Calculated properties

Ga5P3Sb2 in R3m, +1.6% uniaxial strain along [11-20], other dimensions held / SevenNet-0 (machine-learned potential) / strain energy per atom: 1.527 meV atom⁻¹ / uniaxial stress σ (positive in tension): 1.259 GPa
CrTeS in F-43m / r2SCAN meta-GGA / unsigned on-site spin magnetic moment (Cr, w/ SOC): 2.46 Bohr magnetons
La2FeZnO6 in R-3, at 20 GPa / AM05 / theoretical bandgap energy: 0.00 eV
orthorhombic FeRu₂RhAl₅ intermetallic in Cmcm, #63 / r2SCAN meta-GGA / largest local moment: 2.29 Bohr magnetons / J_s: 0.00 T / absolute spin polarisation at the Fermi level: 0.00 % / energetic preference for ferromagnetism over the lowest-lying alternative ordering: -102 meV per magnetic atom
tetragonal BaEu₂PtO₅ (barium europium platinum oxide) in P-4b2, #117 / r2SCAN meta-GGA / ΔE_f: -2.58 eV/atom
orthorhombic SnTe (tin telluride) in Pnma, #62, two-dimensional (2D) nanosheet, 3-layer-thick film / rVV10 / cleavage energy: 0.52 J/m^2
tetragonal V₃S₂ (vanadium sulfide) in I4/mmm, #139 / r2SCAN+D3(BJ) / unit-cell parameter a: 3.074 Å / c: 15.10 Å / crystal density: 5.048 g cm⁻³ / average nearest-neighbor distance ⟨d_NN⟩: 2.392 Å / shortest S–neighbor distance in the first coordination shell: 2.381 Å / maximum distance from S to its first-shell neighbors: 2.436 Å
orthorhombic SrGa₂S₂Se₂ in Cccm, #66 / SevenNet-l3i5 (machine-learned potential) / lowest Γ-point phonon frequency excluding acoustic modes (imaginary reported as negative): 47.29 cm^-1